{"formula": "WMoMn4", "sg": "F-43m, cubic", "xc": "r2SCAN meta-GGA", "remark": "metallic, and in good metals electrons carry most of the heat", "B/G": 1.37, "longitudinal acoustic velocity [km/s]": 5.03, "transverse acoustic velocity [km/s]": 3.06, "mean sound speed [km/s]": 3.38, "ΘD [K]": 422, "minimum lattice thermal conductivity κ_min [W m⁻¹ K⁻¹]": 1.1}
{"formula": "Ag3TcBr7", "sg": "Cm, monoclinic", "xc": "r2SCAN+rVV10 shifted to the HSE06 gap", "calculated blueshift of the absorption onset from the bandgap [eV]": 0.04, "direct-transition absorption onset at α = 10 × 10⁴ cm⁻¹ [eV]": 2.25, "direct absorption coefficient at 589 nm [per μm]": 8.2, "η_max of an ideal 0.5 μm thick solar cell (direct transitions only) [%]": 22.6}
{"formula": "BaZnGeO4", "sg": "P63", "xc": "r2SCAN with spin–orbit coupling", "hole-band spin splitting [meV]": 19, "energy separation of the spin-split conduction bands [meV]": 0.00}
{"formula": "Ru5CoAl6", "sg": "P4/mmm, tetragonal", "xc": "PET-OMat-S (machine-learned potential)", "formation enthalpy [eV atom⁻¹]": -0.6}
{"formula": "MgPdAu2", "sg": "P4/mmm, tetragonal", "xc": "r2SCAN meta-GGA", "average imaginary part of the interband relative permittivity (800–2500 nm)": 33}
{"formula": "MgHg2Se2Te", "sg": "Imm2, orthorhombic", "xc": "vdW-DF-cx", "remark": "without LO-TO splitting", "top zone-centre optical mode [cm-1]": 291}
{"formula": "NaAlGe2O6", "sg": "C2/c", "xc": "r2SCAN meta-GGA", "mean Na Bader volume [Å^3]": 8.2, "mean Al Bader volume [Å^3]": 3.6, "mean Ge Bader volume [Å^3]": 7.7, "mean O Bader volume [Å^3]": 17.1}
{"formula": "Bi4TeS5", "sg": "C2/m, monoclinic", "xc": "r2SCAN shifted to the HSE06 gap with spin–orbit coupling", "refractive index nc at 589 nm": 3.09, "refractive index n along [010] at λ = 589 nm": 3.34, "n(589 nm) for E ⊥ bc": 3.95}
{"formula": "KCu2TaS4", "sg": "Ama2, orthorhombic", "xc": "r2SCANh", "calculated energy band gap [eV]": 2.9}
{"formula": "La3Ir2Pt2Si4", "sg": "Immm, orthorhombic", "xc": "r2SCAN meta-GGA", "distance between nearest silicon atoms [Å]": 2.42, "nearest-neighbour bond length d(Ir–Si) [Å]": 2.43, "nearest-neighbour bond length d(Pt–Si) [Å]": 2.46, "nearest-neighbour bond length d(La–Pt) [Å]": 3.18, "nearest-neighbour bond length d(La–Si) [Å]": 3.19}
{"formula": "MnNbO4", "sg": "I4_1md, tetragonal", "xc": "r2SCAN+U", "ρ_calc [g/cm3]": 5.23, "experimental value": "MnNbO4 (rutile, P42/mnm): density 5.02 g/cm³ (293 K, pycnometry)"}
{"formula": "EuIn2P2", "sg": "P6_3/mmc, hexagonal", "xc": "r2SCAN+rVV10", "nearest-neighbour bond length d(In–P) [Å]": 2.62, "nearest-neighbour bond length d(Eu–P) [Å]": 2.99}
{"formula": "BaMg2Bi2(0001) covered by Nb5Se4(110)", "xc": "r2SCAN+rVV10", "remark": "this method failed a lab check: work of separation", "work of separation [J/m2]": 0.75}
{"formula": "Ce3Au2Sb3", "sg": "P6_3/mmc, hexagonal", "xc": "r2SCAN+rVV10", "Sb 5s electron count per atom (filled states)": 1.5, "EF-referenced center of mass of the occupied Sb 5s partial DOS [eV]": -9.66, "Sb 5p electron count per atom (filled states)": 3.7, "EF-referenced center of mass of the occupied Sb 5p partial DOS [eV]": -2.64}
{"formula": "Y2AgGe", "sg": "Amm2", "xc": "r2SCAN meta-GGA", "Y 4d partial density of states at the Fermi level per eV per Y atom": 0.66, "Ag 4d partial density of states at the Fermi level per eV per Ag atom": 0.052, "Ge 4s partial density of states at the Fermi level per eV per Ge atom": 0.007, "Ge 4p partial density of states at the Fermi level per eV per Ge atom": 0.095}
{"formula": "dilead trioxide(11-20) slab", "sg": "R-3, rhombohedral", "case": "11.5 Å thick layer", "xc": "DFT (PBEsol)", "surface formation energy [J/m2]": 0.6}